First-principles data

[DFT (r2SCAN)] Ir3Ga7 [Im-3m]: calculated SOC-corrected band gap = 0.00 eV
[hybrid DFT (HSE06)] PtSe0.486S1.514 [P-3m1, no. 164], randomly substituted solid solution: calculated SOC-corrected band gap = 0.99 eV, calculated minimum direct band gap = 1.53 eV
[DFT (r2SCAN)] LaCeOs2P2O2 [P4mm]: calculated SOC-corrected band gap = 0.00 eV
[DFT (r2SCAN)] Cr2MoW [Fm-3m, no. 225]: calculated SOC-corrected band gap = 0.00 eV